Simulation summary

formula; space group; functional; change in cohesive energy on going from DFT to auxiliary-field QMC [eV atom⁻¹]
Li4AgF5 (lithium silver fluoride); C2/m; AFQMC on cohesion (against r2SCAN); 0.01
SeBr2; P42/mnm; AFQMC on cohesion (against r2SCAN); 0.01
rock-salt BaO; -; AFQMC on cohesion (against r2SCAN); -0.09